When P at the Si position (P_{Si}) in amorphous ZrSiO4 is calculated with DFT-HSE06 (remark: this method failed its lab check; a learned potential made the glass; the carrier often lies away from the defect), the SD of the (+1/0) level above EV over sites is 0.23 eV and the SD of the (0/-1) level above EV over sites is 0.49 eV.
We ran DFT-HSE06 on Si on O's site in amorphous Hf2Si2O5N2 (remark: this method failed its lab check in oxides; a learned potential made the glass) and found that its SD of the (+2/+1) level above EV over sites is 0.40 eV, its SD of the (+1/0) level above EV over sites is 0.59 eV, its SD of the (0/-1) level above EV over sites is 0.41 eV, its SD of the (-1/-2) level above EV over sites is 0.36 eV, its SD of the (+2/0) level above EV over sites is 0.32 eV and its SD of the (0/-2) level above EV over sites is 0.28 eV.
When As on Zr's site in amorphous ZrO2 is calculated with DFT-HSE06 (remark: this method failed its lab check; a learned potential made the glass), the SD of the (+1/0) level above EV over sites is 0.24 eV, the SD of the (0/-1) level above EV over sites is 0.33 eV and the SD of the (+1/-1) level above EV over sites is 0.25 eV.
We ran DFT-HSE06 on electrons trapped by the film itself in amorphous TiO2 (remark: this method failed its lab check; a learned potential made the glass; often metastable) and found that its SD of the (-1/-2) level above EV over sites is 0.23 eV.
When an Ag interstitial (Ag_{i}) in amorphous SiN1.333 is calculated with DFT-HSE06 (remark: this method failed its lab check in oxides; a learned potential made the glass), the SD of the (+1/0) level above EV over sites is 0.36 eV, the SD of the (0/-1) level above EV over sites is 0.62 eV and the SD of the (+1/-1) level above EV over sites is 0.45 eV.
When Pt at the Si position (Pt_{Si}) in amorphous La2Si2O7 is calculated with DFT-HSE06 (remark: this method failed its lab check; a learned potential made the glass), the SD of the (-2/-4) level above EV over sites is 0.34 eV.